Compound  Symmetry  Functional  Result
PbZn3O4  #115  revTPSS  conventional cell volume (Z = 1) 110.4 Å³; volume per atom 13.80 Å³
ordered Si0.5Ge2.5P4  #9  PBEsol  conventional cell volume (56 atoms) 1188 Å³
LiYAuTl  #216  PBEsol  conventional cell volume 316.2 Å³; number of atoms in the cell 16
Cs2Hf(BO3)2  #166  r²SCAN  conventional cell volume (hexagonal axes) 526.4 Å³; number of formula units Z 3